Calculated properties

We ran r²SCAN+rVV10 on TlAgBaCl6 (P312, no. 149) and found that its n-type DOS effective mass is 0.93 mₑ, its conduction band effective density of states N_c at 300 K is 2.2e+19 cm^-3, its splitting between the lowest and second-lowest conduction bands is 3.21 eV, its hole effective mass is 6.5 mₑ, its density-of-states mass m_d* for holes is 7.9 mₑ and its effective DOS N_v (T = 300 K) is 5.6e+20 cm^-3. When Ho2Ni3Si5 (Ibam, no. 72) is calculated with r²SCAN, the formation enthalpy is -0.82 eV atom⁻¹. We ran HSE06 + SOC on BiMgTeO6 (P-31c, no. 163) and found that its intrinsic a-axis conductivity normalised by the relaxation time τ at 300 K is 84 ×10¹⁸ per Ω m s, its intrinsic a-axis conductivity normalised by the relaxation time τ at 600 K is 100 ×10¹⁸ per Ω m s, its intrinsic a-axis conductivity normalised by the relaxation time τ at 900 K is 110 ×10¹⁸ per Ω m s, its σ_c/τ (undoped, 300 K) is 170 ×10¹⁸ per Ω m s, its σ_c/τ (undoped, 600 K) is 180 ×10¹⁸ per Ω m s and its σ_c/τ (undoped, 900 K) is 190 ×10¹⁸ per Ω m s. We ran HSE on a nitrogen-for-oxygen substitution complexed with a nitrogen-for-oxygen substitution in monoclinic zirconium(IV) oxide (P21/c, no. 14) and found that its (+4/+3) level relative to the valence band maximum is 1.56 eV, its (+4/+3) level's depth below the conduction band minimum is 3.65 eV, its (+3/+2) level relative to the valence band maximum is 2.28 eV, its (+3/+2) level's depth below the conduction band minimum is 2.93 eV, its (+2/+1) level relative to the valence band maximum is 2.58 eV and its (+2/+1) level's depth below the conduction band minimum is 2.62 eV. We ran r²SCAN+rVV10 on Cd3Mn2Te5 (I-4m2) and found that its tellurium 5p occupation number per atom is 5.1 and its DOS-weighted average of E − E_VBM over occupied Te 5p states is -1.95 eV. When podlesnoite (BaCa2(CO3)2F2) is calculated with r²SCAN, the hole mass parallel to the c-axis is 2.0 mₑ, the a-axis hole effective mass is 9.5 mₑ and the hole effective mass along [010] is 15 mₑ. When cobalt hydroxybromide (Co2(OH)3Br) (C2/m, no. 12) is calculated with r²SCAN+U, the second-order elastic constant C46 is 3.8 GPa. We ran r²SCAN+DMFT at 600 K, paramagnetic on Cs2Ni3F8 (C2/m) and found that its largest instantaneous local magnetic moment along one axis from DMFT is 1.95 Bohr magnetons, its maximum persistent local moment μ_loc (one Cartesian component, paramagnetic DMFT) is 1.94 Bohr magnetons and its paramagnetic DFT+DMFT gap is 7.75 eV. When Pt8Al2Ge (C2/m) is calculated with r²SCAN, the principal EFG component V_zz at the Al site is 2.24 ×10²¹ V/m², the (V_xx − V_yy)/V_zz at the Al site is 0.29, the magnitude of C_Q(Al) is 7.94 MHz, the frequency of the uppermost Al NQR line is 2.34 MHz and the principal EFG component V_zz at the Ge site is -1.87 ×10²¹ V/m². When SrAu6Ga2 (C2/m) is calculated with r²SCAN, the reflectance at 450 nm is 58 %, the reflectance at 550 nm is 66 %, the reflectance at 633 nm is 70 % and the reflectance at 650 nm is 70 %. We ran r²SCAN+D3(BJ) on Hf2Se4Br3Cl (P1, no. 1) and found that its mean Br–neighbor distance (2 nearest neighbors) is 2.752 Å. We ran vdW-DF-cx on alpha-manganous sulfide (Fm-3m, no. 225) and found that its formation enthalpy is -0.59 eV atom⁻¹. Experiment gives MnS (Fm-3m) a formation enthalpy of -51.01 kcal/mol (α, 298 K, calorimetry). When Ba3AlN3 (P63/m, no. 176) (at 300 K) is calculated with r²SCAN, the 50% thermal conductivity accumulation frequency is 34 cm^-1 and the 90% thermal conductivity accumulation frequency is 185 cm^-1. We ran GGA-PBEsol on W5Mn3 (I4/mmm, no. 139) (remark: doubtful) and found that its polycrystalline shear wave velocity is 2.605 km/s and its Debye temperature (elastic) is 362.6 K. When MnNi9Sn2 (P4/mmm, no. 123) is calculated with r²SCAN, the NN Mn–Ni separation is 2.50 Å, the NN Ni–Ni separation is 2.50 Å and the NN Ni–Sn separation is 2.59 Å. We ran r²SCAN on ordered LaIn0.5Al0.5 (Imm2, no. 44) and found that its density of states at the Fermi level is 0.42 per eV per atom. We ran LAK on Hf4Mo (R-3m, no. 166) (on the lattice of Ta4Mo) and found that its average DOS within approximately ±0.2 eV of the Fermi level is 0.713 states/eV per atom. When the (10-17) surface of Sr2Mg3Se5 (R-3m) is calculated with r²SCAN+rVV10, the surface energy per unit area is 0.54 J m⁻². When La4Bi3N2 (C2/m, no. 12) is calculated with r²SCAN+rVV10, the density of states at the Fermi level is 0.45 per eV per atom. We ran r²SCAN on YPtCu (Cmcm, no. 63) and found that its intraband plasma frequency is 3.89 eV, its square root of the mean-square Fermi velocity is 4.84 ×10⁵ m/s, its bulk resistivity × electron mean free path is 17.4 ×10⁻¹⁶ Ω m², its smallest intraband plasma frequency is 3.09 eV, its maximum plasma frequency is 4.39 eV and its resistivity scaling figure of merit ρλ for the best axis is 14.8 ×10⁻¹⁶ Ω m². When La2Pt3AlGe4 (P-4m2, no. 115) is calculated with r²SCAN, the lanthanum 5d occupation number per atom is 2.2, the mean energy of the filled lanthanum 5d states measured from the Fermi level is -2.84 eV, the lanthanum 4f occupation number per atom is 0.2, the mean energy of the filled lanthanum 4f states measured from the Fermi level is -1.96 eV, the platinum 5d occupation number per atom is 8.9 and the mean energy of the filled platinum 5d states measured from the Fermi level is -3.96 eV. When Bi2SeS2 (Immm, no. 71) is calculated with r²SCAN+rVV10, the hole effective mass along [010] is 0.14 mₑ, the hole mass parallel to the c-axis is 0.78 mₑ and the a-axis hole effective mass is 0.84 mₑ. We ran r²SCAN on MgAg6In5 (C2/m, no. 12) and found that its imaginary part of the dielectric constant due to interband transitions at 3 eV is 6.1 and its imaginary part of the dielectric constant due to interband transitions at 5 eV is 2.7. We ran r²SCAN on ordered GaSe0.75S1.25 (P1, no. 1) (-2.4% biaxial strain in the (001) plane) and found that its lattice parameter along the a axis is 6.353 Å, its b-axis lattice constant is 7.152 Å, its c lattice constant is 7.538 Å, its ρ is 3.944 g/cm^3, its average nearest-neighbor distance ⟨d_NN⟩ is 2.263 Å and its shortest Ga–X distance (X in the first shell) is 2.186 Å. When kesterite Cu2ZnGeS4 (I-4) is calculated with HSEsol, the formation enthalpy is -0.61 eV atom⁻¹. We ran r²SCAN and PBEsol+U on MnThSe3 (Cmcm, no. 63) and found that its frequency of the strongest IR mode is 125 cm^-1, its integrated intensity of the strongest infrared absorption band is 496 km/mol, its total infrared absorption intensity is 1657 km/mol and its highest LO frequency of the IR-active modes is 256 cm^-1. We ran r²SCAN+rVV10 on C8H5FO4 (P21/m, no. 11) and found that its carbon 2p occupation number per atom is 2.5, its DOS-weighted average of E − E_VBM over occupied C 2p states is -4.90 eV, its hydrogen 1s occupation number per atom is 0.6, its DOS-weighted average of E − E_VBM over occupied H 1s states is -6.30 eV, its oxygen 2p occupation number per atom is 4.7 and its DOS-weighted average of E − E_VBM over occupied O 2p states is -3.83 eV. When CaUSbO2 (I4mm, no. 107) is calculated with r²SCAN, the average volume per atom is 19.8 Å3/atom. We ran r²SCAN+rVV10 on Rb2NiWS4 (Fddd, no. 70) and found that its n-type DOS effective mass is 1.7 mₑ, its conduction band effective density of states N_c at 300 K is 5.3e+19 cm^-3, its splitting between the lowest and second-lowest conduction bands is 0.01 eV, its hole effective mass is 2.3 mₑ, its density-of-states mass m_d* for holes is 3.1 mₑ and its effective DOS N_v (T = 300 K) is 1.4e+20 cm^-3. When Ag2HgCl4 (I-42m) is calculated with r²SCAN+rVV10, the formation enthalpy is -0.66 eV atom⁻¹. When the (301) surface of Nb4NiGe (I422) (no spin) is calculated with r²SCAN, the surface energy per unit area is 2.63 J m⁻². We ran r²SCAN on cubic pyrochlore yttrium digermanate and found that its frequency of the strongest IR mode is 402 cm^-1, its integrated intensity of the strongest infrared absorption band is 5324 km/mol, its total infrared absorption intensity is 9381 km/mol and its highest LO frequency of the IR-active modes is 711 cm^-1.